DFT results

Calculations on the Ni-Pt compound NiPt₃ (R-3m) with DFT (r2SCAN) (remark: metallic, and in good metals electrons carry most of the heat) yield a Pugh's ratio B/G of 2.94, a longitudinal speed of sound of 4.38 km s⁻¹, a speed of sound (transverse waves) of 2.12 km s⁻¹, an average sound velocity of 2.38 km s⁻¹, a Debye temp. of 291 K and a κL,min of 0.81 W m-1 K-1.

With DFT (r2SCAN), we obtain for molybdenum ruthenium nitride (Mo₃Ru₂N) (P4₁32) (remark: metallic, and in good metals electrons carry most of the heat) a Pugh's ratio B/G of 2.76, a longitudinal speed of sound of 6.65 km s⁻¹, a speed of sound (transverse waves) of 3.28 km s⁻¹, an average sound velocity of 3.69 km s⁻¹, a Debye temp. of 466 K and a κL,min of 1.3 W m-1 K-1.

Calculations on scandium indium oxide (ScInO₃) (R-3) with DFT (r2SCAN) yield a Pugh's ratio B/G of 2.37, a longitudinal speed of sound of 7.12 km s⁻¹, a speed of sound (transverse waves) of 3.70 km s⁻¹, an average sound velocity of 4.14 km s⁻¹, a Debye temp. of 535 K and a κL,min of 1.5 W m-1 K-1.

With DFT (r2SCAN), we obtain for the Zr-Ru compound Zr₃Ru (P4/mmm) (remark: metallic, and in good metals electrons carry most of the heat) a Pugh's ratio B/G of 2.08, a longitudinal speed of sound of 5.10 km s⁻¹, a speed of sound (transverse waves) of 2.76 km s⁻¹, an average sound velocity of 3.08 km s⁻¹, a Debye temp. of 337 K and a κL,min of 0.80 W m-1 K-1.

With DFT (r2SCAN), we obtain for magnesium tantalum oxide (Mg₃Ta₆O₁₁) (P-3m1) a Pugh's ratio B/G of 2.02, a longitudinal speed of sound of 6.01 km s⁻¹, a speed of sound (transverse waves) of 3.28 km s⁻¹, an average sound velocity of 3.66 km s⁻¹, a Debye temp. of 479 K and a κL,min of 1.3 W m-1 K-1.

Calculations on rubidium palladium vanadium sulfide (RbPdVS₄) (I4/mcm) with r2SCAN+rVV10 yield a Pugh's ratio B/G of 2.25, a longitudinal speed of sound of 3.21 km s⁻¹, a speed of sound (transverse waves) of 1.70 km s⁻¹, an average sound velocity of 1.90 km s⁻¹, a Debye temp. of 186 K and a κL,min of 0.40 W m-1 K-1.

With DFT (r2SCAN), we obtain for the Sc-Pd-Ag compound ScPd₅Ag₂ (I4/mmm) (remark: metallic, and in good metals electrons carry most of the heat) a Pugh's ratio B/G of 2.85, a longitudinal speed of sound of 4.56 km s⁻¹, a speed of sound (transverse waves) of 2.23 km s⁻¹, an average sound velocity of 2.50 km s⁻¹, a Debye temp. of 296 K and a κL,min of 0.79 W m-1 K-1.

With DFT (r2SCAN), we obtain for calcium tin sulfide (Ca₄SnS₅) (I4) a Pugh's ratio B/G of 1.56, a longitudinal speed of sound of 5.91 km s⁻¹, a speed of sound (transverse waves) of 3.48 km s⁻¹, an average sound velocity of 3.85 km s⁻¹, a Debye temp. of 400 K and a κL,min of 0.87 W m-1 K-1.

Calculations on Ca2Pt3ZnGa4 (P-4m2) with DFT (r2SCAN) (remark: metallic, and in good metals electrons carry most of the heat) yield a Pugh's ratio B/G of 4.20, a longitudinal speed of sound of 3.87 km s⁻¹, a speed of sound (transverse waves) of 1.64 km s⁻¹, an average sound velocity of 1.86 km s⁻¹, a Debye temp. of 208 K and a κL,min of 0.56 W m-1 K-1.

Calculations on fergusonite holmium orthoniobate with DFT (r2SCAN) yield a Pugh's ratio B/G of 2.42, a longitudinal speed of sound of 5.79 km s⁻¹, a speed of sound (transverse waves) of 2.99 km s⁻¹, an average sound velocity of 3.35 km s⁻¹, a Debye temp. of 434 K and a κL,min of 1.2 W m-1 K-1.

With r2SCAN+rVV10, we obtain for Ba3SeS2 (C2/c) a Pugh's ratio B/G of 1.74, a longitudinal speed of sound of 4.15 km s⁻¹, a speed of sound (transverse waves) of 2.37 km s⁻¹, an average sound velocity of 2.63 km s⁻¹, a Debye temp. of 242 K and a κL,min of 0.47 W m-1 K-1.

Calculations on Cu₂SiS₃ (Fdd2) with DFT (r2SCAN) yield a Pugh's ratio B/G of 2.27, a longitudinal speed of sound of 5.92 km s⁻¹, a speed of sound (transverse waves) of 3.12 km s⁻¹, an average sound velocity of 3.49 km s⁻¹, a Debye temp. of 400 K and a κL,min of 1.0 W m-1 K-1.

Calculations on Na₃Li₃In₂F₁₂ garnet with DFT (r2SCAN) yield a Pugh's ratio B/G of 2.12, a longitudinal speed of sound of 4.44 km s⁻¹, a speed of sound (transverse waves) of 2.39 km s⁻¹, an average sound velocity of 2.67 km s⁻¹, a Debye temp. of 342 K and a κL,min of 0.95 W m-1 K-1.

Calculations on the Tm-Co-Ga compound TmCoGa₅ (P4/mmm) with DFT (r2SCAN) (remark: metallic, and in good metals electrons carry most of the heat) yield a Pugh's ratio B/G of 1.63, a longitudinal speed of sound of 4.69 km s⁻¹, a speed of sound (transverse waves) of 2.73 km s⁻¹, an average sound velocity of 3.03 km s⁻¹, a Debye temp. of 354 K and a κL,min of 0.87 W m-1 K-1.

With DFT (r2SCAN), we obtain for AgGaO(SeO₄) (C2/c) a Pugh's ratio B/G of 2.89, a longitudinal speed of sound of 4.85 km s⁻¹, a speed of sound (transverse waves) of 2.36 km s⁻¹, an average sound velocity of 2.65 km s⁻¹, a Debye temp. of 341 K and a κL,min of 1.0 W m-1 K-1.

Calculations on Y7FeCl12 (R-3) with r2SCAN+rVV10 yield a Pugh's ratio B/G of 1.86, a longitudinal speed of sound of 3.27 km s⁻¹, a speed of sound (transverse waves) of 1.83 km s⁻¹, an average sound velocity of 2.04 km s⁻¹, a Debye temp. of 202 K and a κL,min of 0.43 W m-1 K-1.

Calculations on potassium vanadium fluoride (K₂VF₅) (Immm) with r2SCAN+U yield a Pugh's ratio B/G of 2.33, a longitudinal speed of sound of 4.80 km s⁻¹, a speed of sound (transverse waves) of 2.51 km s⁻¹, an average sound velocity of 2.81 km s⁻¹, a Debye temp. of 328 K and a κL,min of 0.84 W m-1 K-1.

With DFT (r2SCAN), we obtain for silver nickel chromium selenide (Ag₂NiCr₂Se₆) (C2/m) (remark: metallic, and in good metals electrons carry most of the heat) a Pugh's ratio B/G of 3.48, a longitudinal speed of sound of 3.59 km s⁻¹, a speed of sound (transverse waves) of 1.63 km s⁻¹, an average sound velocity of 1.84 km s⁻¹, a Debye temp. of 200 K and a κL,min of 0.51 W m-1 K-1.

With DFT (r2SCAN), we obtain for NASICON-type CaHf₄(PO₄)₆ a Pugh's ratio B/G of 1.89, a longitudinal speed of sound of 5.96 km s⁻¹, a speed of sound (transverse waves) of 3.32 km s⁻¹, an average sound velocity of 3.70 km s⁻¹, a Debye temp. of 452 K and a κL,min of 1.2 W m-1 K-1.

Calculations on PtS₄F (P-1) with r2SCAN+rVV10 yield a Pugh's ratio B/G of 1.58, a longitudinal speed of sound of 3.17 km s⁻¹, a speed of sound (transverse waves) of 1.86 km s⁻¹, an average sound velocity of 2.06 km s⁻¹, a Debye temp. of 220 K and a κL,min of 0.49 W m-1 K-1.

Calculations on copper indium aluminum selenide (CuInAl₄Se₈) (C2) with DFT (r2SCAN) yield a Pugh's ratio B/G of 1.71, a longitudinal speed of sound of 4.13 km s⁻¹, a speed of sound (transverse waves) of 2.37 km s⁻¹, an average sound velocity of 2.63 km s⁻¹, a Debye temp. of 269 K and a κL,min of 0.58 W m-1 K-1.

Calculations on Sr₂NdCu₂GaO₇ (Ima2) with DFT (r2SCAN) yield a Pugh's ratio B/G of 2.03, a longitudinal speed of sound of 5.88 km s⁻¹, a speed of sound (transverse waves) of 3.21 km s⁻¹, an average sound velocity of 3.58 km s⁻¹, a Debye temp. of 450 K and a κL,min of 1.2 W m-1 K-1.

Calculations on thulium manganese gallium silicide (Tm₃Mn₃Ga₂Si) (P-62m) with DFT (r2SCAN) (remark: metallic, and in good metals electrons carry most of the heat) yield a Pugh's ratio B/G of 1.35, a longitudinal speed of sound of 4.45 km s⁻¹, a speed of sound (transverse waves) of 2.72 km s⁻¹, an average sound velocity of 3.00 km s⁻¹, a Debye temp. of 334 K and a κL,min of 0.77 W m-1 K-1.

Calculations on C2H6N4O (P21/c) with r2SCAN+rVV10 yield a Pugh's ratio B/G of 2.39, a longitudinal speed of sound of 4.48 km s⁻¹, a speed of sound (transverse waves) of 2.32 km s⁻¹, an average sound velocity of 2.60 km s⁻¹, a Debye temp. of 377 K and a κL,min of 1.2 W m-1 K-1.

Calculations on thallium cadmium iodide (Tl₃Cd₂I₇) (Pbam) with r2SCAN+rVV10 yield a Pugh's ratio B/G of 2.19, a longitudinal speed of sound of 2.10 km s⁻¹, a speed of sound (transverse waves) of 1.12 km s⁻¹, an average sound velocity of 1.25 km s⁻¹, a Debye temp. of 111 K and a κL,min of 0.21 W m-1 K-1.

Calculations on lanthanum gallium silicide (La₃Ga₂Si₂) (C2/m) with DFT (r2SCAN) (remark: metallic, and in good metals electrons carry most of the heat) yield a Pugh's ratio B/G of 1.53, a longitudinal speed of sound of 4.35 km s⁻¹, a speed of sound (transverse waves) of 2.57 km s⁻¹, an average sound velocity of 2.85 km s⁻¹, a Debye temp. of 291 K and a κL,min of 0.62 W m-1 K-1.

Calculations on the Zr-Rh-Zn compound ZrRhZn₂ (Pmmn) with DFT (r2SCAN) (remark: metallic, and in good metals electrons carry most of the heat) yield a Pugh's ratio B/G of 2.67, a longitudinal speed of sound of 4.95 km s⁻¹, a speed of sound (transverse waves) of 2.47 km s⁻¹, an average sound velocity of 2.77 km s⁻¹, a Debye temp. of 330 K and a κL,min of 0.88 W m-1 K-1.

Calculations on Pd3Au2Zn2 (C2/m) with DFT (r2SCAN) (remark: metallic, and in good metals electrons carry most of the heat) yield a Pugh's ratio B/G of 4.07, a longitudinal speed of sound of 3.87 km s⁻¹, a speed of sound (transverse waves) of 1.67 km s⁻¹, an average sound velocity of 1.88 km s⁻¹, a Debye temp. of 226 K and a κL,min of 0.65 W m-1 K-1.

With DFT (r2SCAN), we obtain for La3Co2Al3 (C2/m) (remark: metallic, and in good metals electrons carry most of the heat) a Pugh's ratio B/G of 2.04, a longitudinal speed of sound of 4.31 km s⁻¹, a speed of sound (transverse waves) of 2.34 km s⁻¹, an average sound velocity of 2.61 km s⁻¹, a Debye temp. of 277 K and a κL,min of 0.63 W m-1 K-1.

With DFT (r2SCAN), we obtain for MgRh4CuGa2 (P4/mmm) (remark: metallic, and in good metals electrons carry most of the heat) a Pugh's ratio B/G of 2.13, a longitudinal speed of sound of 5.64 km s⁻¹, a speed of sound (transverse waves) of 3.03 km s⁻¹, an average sound velocity of 3.38 km s⁻¹, a Debye temp. of 423 K and a κL,min of 1.2 W m-1 K-1.

With DFT (r2SCAN), we obtain for NbCrP (P-62m) (remark: metallic, and in good metals electrons carry most of the heat) a Pugh's ratio B/G of 1.61, a longitudinal speed of sound of 7.04 km s⁻¹, a speed of sound (transverse waves) of 4.11 km s⁻¹, an average sound velocity of 4.55 km s⁻¹, a Debye temp. of 567 K and a κL,min of 1.5 W m-1 K-1.

With r2SCAN+U, we obtain for MgCoSiO₄ (Pnma) a Pugh's ratio B/G of 2.00, a longitudinal speed of sound of 7.69 km s⁻¹, a speed of sound (transverse waves) of 4.21 km s⁻¹, an average sound velocity of 4.69 km s⁻¹, a Debye temp. of 639 K and a κL,min of 1.9 W m-1 K-1.